DFT results

crystal	space group	functional	result	observed
rhombohedral Ba2MgB2S6	R-3m, No. 166	r²SCAN	in-plane electron effective mass m*_ab 0.42 m0; electron effective mass along the c axis 0.55 m0	-
CdSe	Pmmn	r²SCAN+rVV10	electron effective mass along a 0.14 m0; m_e*[010] 0.14 m0; electron effective mass along the c axis 0.16 m0	CdSe (wurtzite, P63mc): electron mass 0.13 m_e (in the basal plane, exciton Zeeman spectra), electron mass 0.13 m_e (along c)